{"compound": "Al1 As1 Ca1 O1", "space_group": "P6_3mc", "method": "DFT-HSE06", "unit cell volume (Z = 2) [Å³]": 149.1}
{"compound": "Ca4LiSn2 intermetallic", "space_group": "R-3m", "method": "PET-OMat-S (machine-learned potential)", "volume of the conventional unit cell (hexagonal axes, Z = 3) [Å³]": 650.8}
{"compound": "TaW2 intermetallic", "space_group": "I4/mmm", "method": "rev-vdW-DF2", "unit cell volume (6 atoms) [Å³]": 98.80, "volume per atom [Å³]": 16.47}
{"compound": "Cr5B2 (chromium boride)", "space_group": "Cmmm", "method": "DFT-r2SCAN", "unit-cell volume [Å³]": 141.8, "number of formula units Z": 2}